Calculated properties

Within r²SCAN+rVV10 with HSE06 band edges, the I41/a SrWO4 (112)/P-3m1 La2O3 (0001) interface is found to have a valence-band offset (SrWO4 minus La2O3) of -1.27 eV and a conduction-band offset (SrWO4 minus La2O3) of -0.60 eV.
Au2BiZn2 (I4/mmm, tetragonal) was studied in DFT (r2SCAN), where its DOS at E_F equals 0.35 per eV per atom.
R-3m B6P (01-12) on top of Cmcm Ta3N5 (001) was studied in r²SCAN+rVV10, where its work of interfacial separation equals 3.38 J/m2, its closest atomic contact across the interface equals 1.51 Å and its dipole-induced potential shift at the interface equals 1.85 eV.
Within DFT (r2SCAN), Al4InN2P3 (R3m, rhombohedral) (under biaxial strain of +2% in the (0001) plane, other dimensions fixed) is found to have a strain energy per atom of 10.14 meV per atom and an average in-plane normal stress (+ tensile, − compressive) of 4.615 GPa.
Y2Au2Zn3 (C2/m) was studied in DFT (r2SCAN), where its E_form equals -0.63 eV/atom.
Al2La8Rh (Immm, orthorhombic) was studied in DFT (r2SCAN), where its La 5d PDOS at E_F (states/eV/La atom) equals 0.99, its La 4f PDOS at E_F (states/eV/La atom) equals 0.13, its Rh 4d PDOS at E_F (states/eV/Rh atom) equals 0.35 and its Al 3p PDOS at E_F (states/eV/Al atom) equals 0.21.
GdMoO6Ti (P21/c, monoclinic) was studied in r²SCAN+U (remark: the magnetic order is undecided), where its net magnetic moment μ equals 0.67 μ_B/atom.
CoCuF6 (P-1, triclinic) was studied in hybrid DFT (HSE06), where its maximum magnitude of the atomic-sphere moment μ(Co) equals 3.18 Bohr magnetons and its maximum magnitude of the atomic-sphere moment μ(Cu) equals 1.29 Bohr magnetons.
Y5PtAg4 (P4/mmm) was studied in DFT (r2SCAN), where its volume-specific absorption cross-section σ_abs/V of a small sphere in H₂O (400–700 nm) equals 34 μm²/μm³ and its volume-specific absorption cross-section σ_abs/V of a small sphere in H₂O (700–1350 nm) equals 7.2 μm²/μm³.
Bi2KO5Rb3 (Cm, monoclinic) was studied in r²SCAN shifted to the HSE06 gap, where its refractive index n at 3° from [100] (λ = 589 nm) equals 1.83, its refractive index at 589 nm nearly normal to the ab plane equals 1.88 and its refractive index for 589 nm light polarised parallel to the b-axis equals 1.92.
NiO6Pb2W (Fm-3m, cubic) was studied in r²SCAN+U (remark: has imaginary modes; without LO-TO splitting), where its highest Γ-point phonon frequency equals 849 cm-1.
AgCa2Pd3Sb4 (P-4m2, tetragonal) was studied in DFT (r2SCAN), where its real relative permittivity (n² − k²) at 633 nm equals -4.3 and its imaginary part of the relative permittivity at 633 nm equals 6.7.